| formula | symmetry | system | lab value | functional | remark | result |
|---|---|---|---|---|---|---|
| InGaAl3Sb5 | No. 44 | - | - | DFT (LDA) | - | frequency of the lowest Γ-point optical mode (negative values denote imaginary frequencies) 40.06 1/cm |
| TaPt2 | Cmcm | +1.5% uniaxial strain along [100], other dimensions held | - | DFT (PBEsol) | - | frequency of the lowest Γ-point optical mode (negative values denote imaginary frequencies) 57.94 1/cm |
| Zn4NiAu | P4/mmm | - | - | hybrid DFT (HSE06) | - | frequency of the lowest Γ-point optical mode (negative values denote imaginary frequencies) 73.92 1/cm |
| CdGaF6 | No. 148 | - | - | PET-MAD-S 1.6 (machine-learned potential) | - | frequency of the lowest Γ-point optical mode (negative values denote imaginary frequencies) 111.2 1/cm |
| Sr2MnWO6 | I4/m | - | - | DFT (r2SCAN) | not the ground state | frequency of the lowest Γ-point optical mode (negative values denote imaginary frequencies) -41.98 1/cm |
| Ca2MgAg4Zn3 | No. 115 | - | - | DFT (PBEsol) | - | frequency of the lowest Γ-point optical mode (negative values denote imaginary frequencies) 49.47 1/cm |
| K2SnHfSe4 | No. 10 | +3.38% [100]/[010] shear strain | - | PET-MAD-S 1.6 (machine-learned potential) | - | frequency of the lowest Γ-point optical mode (negative values denote imaginary frequencies) 56.86 1/cm |
| Ca3Zn2P4 | C2/m | - | - | SevenNet-0 (machine-learned potential) | - | frequency of the lowest Γ-point optical mode (negative values denote imaginary frequencies) 89.79 1/cm |
| LaHgHfBi3 | No. 11 | - | - | DFT (r2SCAN) | - | frequency of the lowest Γ-point optical mode (negative values denote imaginary frequencies) 25.42 1/cm |
| Cs2CuPbF6 | No. 225 | using the Cs2AgPbF6 cell parameters | - | SevenNet-l3i5 (machine-learned potential) | - | frequency of the lowest Γ-point optical mode (negative values denote imaginary frequencies) -116.3 1/cm |
| W | Pm-3n | +0.5% uniaxial strain along [110] | - | hybrid DFT (HSE06) | - | frequency of the lowest Γ-point optical mode (negative values denote imaginary frequencies) 98.92 1/cm |
| ZnAl2O4 spinel | - | -0.75% [111] uniaxial strain | unstrained ZnAl2O4 (Fd-3m): refractive index 1.78 (single crystal, at 589 nm, 298 K) | DFT (r2SCAN) | - | frequency of the lowest Γ-point optical mode (negative values denote imaginary frequencies) 193.8 1/cm; direction-averaged optical dielectric constant 3.220; polarization-averaged long-wavelength refractive index 1.794; birefringence (n_e − n_o) -0.005 |
| Pd5AuAg2 | No. 10 | - | - | PET-OMat-S (machine-learned potential) | - | frequency of the lowest Γ-point optical mode (negative values denote imaginary frequencies) 56.88 1/cm |
| ScMo5 | No. 65 | - | - | PET-MAD-S 1.6 (machine-learned potential) | - | frequency of the lowest Γ-point optical mode (negative values denote imaginary frequencies) 154.3 1/cm |
| C6N4 | P21/c | at 2 GPa | - | HSE06+D3(BJ) | - | frequency of the lowest Γ-point optical mode (negative values denote imaginary frequencies) 50.03 1/cm |
| Pb4CdSTe4 | R-3m | -1.6% biaxial strain in the (0001) plane | - | DFT (PBEsol) | - | frequency of the lowest Γ-point optical mode (negative values denote imaginary frequencies) 32.60 1/cm |
| Sr2OS | No. 166 | using the Ba2OS cell parameters | - | DFT (r2SCAN) | doubtful: two programs disagree under PBEsol | frequency of the lowest Γ-point optical mode (negative values denote imaginary frequencies) -55.12 1/cm |
| Sb4Se4I3Cl | No. 8 | - | - | PET-OMat-S+D3(BJ) (machine-learned potential) | - | frequency of the lowest Γ-point optical mode (negative values denote imaginary frequencies) 22.75 1/cm |
| WGe2 | I4/mmm | +2% biaxial strain in the (001) plane, other dimensions held | - | hybrid DFT (HSE06) | - | frequency of the lowest Γ-point optical mode (negative values denote imaginary frequencies) 146.9 1/cm |
| CuGa2AsSe2 | No. 119 | - | - | DFT (r2SCAN) | - | frequency of the lowest Γ-point optical mode (negative values denote imaginary frequencies) 60.20 1/cm; κ_l,avg (300 K) 9.928 W m-1 K-1; in-plane (⊥ c) lattice thermal conductivity at 300 K 11.32 W m-1 K-1; average lattice thermal conductivity of the isotopically pure crystal at 300 K 10.07 W m-1 K-1 |
| BiInO3 | Pna21 | - | - | PET-OMat-S (machine-learned potential) | - | frequency of the lowest Γ-point optical mode (negative values denote imaginary frequencies) 61.15 1/cm |
| Cs2LiAuF6 | I4/mmm | +4.5% shear strain between [110] and [001] | - | r2SCAN+D3(BJ) | - | frequency of the lowest Γ-point optical mode (negative values denote imaginary frequencies) 61.63 1/cm; direction-averaged optical dielectric constant 2.617; polarization-averaged long-wavelength refractive index 1.618 |
| CsK2AsO4 | No. 121 | - | - | r2SCAN+D4 | - | frequency of the lowest Γ-point optical mode (negative values denote imaginary frequencies) 53.72 1/cm; direction-averaged optical dielectric constant 2.559; polarization-averaged long-wavelength refractive index 1.600; birefringence (n_e − n_o) 0.000 |
| Al4SbPBi2 | I-4 | - | - | DFT (r2SCAN) | - | frequency of the lowest Γ-point optical mode (negative values denote imaginary frequencies) 59.86 1/cm |